Computed values

* Ge(SeO3)2 (P21/c, no. 14), 300 K: r2SCAN a-axis κ_ph within one 100 nm crystallite 8.6 W/m-K, κ_L ∥ b (within one 100 nm grain) 3.9 W/m-K, κ_L ∥ c (within one 100 nm grain) 6.4 W/m-K
* Sr5N2Se2 (C2/m, no. 12), 300 K: r2SCAN+rVV10 a-axis κ_ph within one 100 nm crystallite 1.4 W/m-K, κ_L ∥ b (within one 100 nm grain) 1.8 W/m-K, κ_L ∥ c (within one 100 nm grain) 1.4 W/m-K
* CaAl2SiO6 (Cc, no. 9), 600 K: r2SCAN a-axis κ_ph within one 100 nm crystallite 3.4 W/m-K, κ_L ∥ b (within one 100 nm grain) 3.5 W/m-K, κ_L ∥ c (within one 100 nm grain) 4.3 W/m-K
* PdSiSe3 (C2/m, no. 12), 300 K: r2SCAN+rVV10 a-axis κ_ph within one 100 nm crystallite 0.64 W/m-K, κ_L ∥ b (within one 100 nm grain) 15 W/m-K, κ_L ∥ c (within one 100 nm grain) 0.81 W/m-K
* ZnMn3F8 (C222, no. 21), 300 K: r2SCAN+U a-axis κ_ph within one 100 nm crystallite 2.6 W/m-K, κ_L ∥ b (within one 100 nm grain) 2.8 W/m-K, κ_L ∥ c (within one 100 nm grain) 2.4 W/m-K
* Sr2TmTaO6 (P21/c, no. 14), 600 K: r2SCAN a-axis κ_ph within one 100 nm crystallite 1.8 W/m-K, κ_L ∥ b (within one 100 nm grain) 1.7 W/m-K, κ_L ∥ c (within one 100 nm grain) 1.8 W/m-K
* MgCoGe2O6 (P-1, no. 2), 600 K: r2SCAN+U a-axis κ_ph within one 100 nm crystallite 5.0 W/m-K, κ_L ∥ b (within one 100 nm grain) 3.4 W/m-K, κ_L ∥ c (within one 100 nm grain) 3.4 W/m-K
* CuGaAlO4 (P4122, no. 91), 300 K: r2SCAN a-axis κ_ph within one 100 nm crystallite 7.7 W/m-K, κ_L ∥ b (within one 100 nm grain) 7.7 W/m-K, κ_L ∥ c (within one 100 nm grain) 5.8 W/m-K